compound; space group; system; measured; theory; result
As2Se5; Fdd2; -; -; DFT (PBEsol); E_form 0.0 eV atom⁻¹
cubic BAs; F-43m; under biaxial strain of +2.4% in the (001) plane, other dimensions fixed; -; DFT (PBEsol); "orientationally averaged effective hole mass (harmonic average) 0.218 m_e; strain energy per atom 16.06 meV/atom; ⟨σ∥⟩ (tension positive) 7.555 GPa"
Heusler LiPd2Ge (110) surface; Fm-3m; 6.4 Å slab; -; r2SCAN meta-GGA; WF 4.0 eV
ScOCl; Pmmn; -; -; r2SCAN+D4, averaged at 300 K; avg. mh* 2.12 m_e
Ba2PbUO6; P21/c; N on O's site; -; the study of a defect (r2SCAN, against HSE06's band edges); formation energy of the defect with the Fermi level at mid-gap, under growth conditions that favour it 2.72 eV
Ba2Mn4GeP3; P4/mmm; -; -; r2SCAN meta-GGA; magnetic moment 0.0 μ_B/atom
Nb4CoCu; P4/mcc; -; -; r2SCAN meta-GGA; "energy relative to competing phases 45 meV/atom; density of states at the Fermi level 1.13 per eV per atom"
Ag2Sn; R-3m; -; -; r2SCAN meta-GGA; atomic volume 20 Å³/atom
LiLa2Co6; I41/amd; -; -; DFT (PBE); "mass per unit volume 7.67 g/cm³; energy relative to competing phases 73 meV/atom; E_coh per atom 4.45 eV atom⁻¹; density of states at the Fermi level 1.42 per eV per atom"
NaTlBi2; P4/mmm; -; -; PET-OMAD; (∂P/∂T)_V at room temperature (MLIP) 2.90 MPa/K
L11 PtCu; R-3m; -; PtCu (hongshiite, R-3m): density 15.75 g/cm³; r2SCAN meta-GGA; "mass per unit volume 15.77 g/cm³; energy relative to competing phases -24 meV/atom; E_coh per atom 4.97 eV atom⁻¹; density of states at the Fermi level 0.38 per eV per atom"
MgSiS3; R-3; -; -; mBJ; orientationally averaged effective hole mass (harmonic average) 0.806 m_e
MgTiB4; P6/mmm; -; -; phonons alone in r2SCAN, at 300 K; r2SCAN electron mean free path at room temperature 29.7 nm
ordered LaCuSb1.5As0.5; P4mm; -; -; r2SCAN+rVV10; "mass per unit volume 7.40 g/cm³; E_coh per atom 4.41 eV atom⁻¹; density of states at the Fermi level 0.229 per eV per atom"
HfGeO4; I41/a; start: r²SCAN; -; GW (G0W0@r2SCAN); calculated band gap Eg 6.8 eV
ordered Mg0.75Cd0.25Te; Cm; -; -; DFT (PBE); "orientationally averaged effective hole mass (harmonic average) 0.372 m_e; energy of mixing ΔE_mix (reference states: CdTe and MgTe, both in space group P63mc) 1.856 meV/atom"